Crystal	Symmetry	Theory	Result
ScZrAl	P4/nmm	SevenNet-l3i5 (machine-learned potential)	unit cell volume 127.1 Å³; number of atoms in the cell 6; volume per atom 21.18 Å³
Hg5 Se2 Te4 Zn1	No. 156	r²SCAN	cell volume (Z = 1) 387.7 Å³; volume per atom 32.31 Å³
Ba3 Hf3 P4 Sb2	No. 2	HSE	unit cell volume (Z = 1) 323.4 Å³
lacunar spinel V4GaS8	No. 216	GGA-PBE	cell volume 927.3 Å³; number of atoms in the cell 52
LaY	P-6m2	r²SCAN	cell volume V (2 atoms) 71.16 Å³; volume per atom 35.58 Å³
hcp metallic lead	No. 194	PET-OMat-S (machine-learned potential)	unit cell volume (2 atoms) 64.88 Å³
hcp rhenium	-	GGA-PBEsol	volume of the unit cell 29.12 Å³; number of atoms in the cell 2
Au1 Pd1	No. 59	LAK	unit-cell volume (Z = 2) 70.93 Å³
Ga2 In1 P2 Sb1	No. 44	r²SCAN	unit-cell volume (12 atoms) 296.3 Å³; volume per atom 24.69 Å³
NiPd5	C2/m	MACE-MPA-0 (machine-learned potential)	unit-cell volume (12 atoms) 177.3 Å³
silver tetrathioarsenate	No. 31	GGA-PBEsol	unit-cell volume 347.7 Å³; number of atoms in the cell 16
Sr2NbSnO6	P4/mmm	GGA-PBE	volume of the unit cell (Z = 1) 142.3 Å³
LiFeSi	P21/m	r²SCAN	cell volume 81.42 Å³; number of atoms in the cell 6; volume per atom 13.57 Å³
In4 Mg1 O8 Zn1	No. 216	PET-OMat-S (machine-learned potential)	conventional cell volume (56 atoms) 742.4 Å³
Ga4 Ge1 Ni4 Si1	No. 12	SevenNet-0 (machine-learned potential)	volume of the conventional unit cell 275.8 Å³; number of formula units Z 2
C1 Ge3 Tm5	No. 193	r²SCAN	volume of the unit cell (Z = 2) 380.9 Å³; volume per atom 21.16 Å³